DFT results

With spin-polarised G0W0 from HSE06, we obtain for MnTiO3-II (start: HSE06) a margin from the conduction edge up to the lowest empty d level by G0W0 from HSE06 of 0.00 eV.